First-principles data

Compound & Symmetry & Case & Theory & Hole mass in HSE06, in the lightest direction [mₑ] & Hole mass in HSE06, in the heaviest direction [mₑ] & Assured density-of-states mass of the holes in HSE06 [mₑ] & Complexity factor of the holes in HSE06 & Assured complexity factor of the holes in HSE06 & Least vertical distance from the holes' band to the next, near its edge, in HSE06 [eV] \\
\hline
SrS₃ & Pmma, no. 51 & carriers: holes & HSE06 & 0.56 & 0.90 & 0.66 & 1.0 & 1.0 & 1.11 \\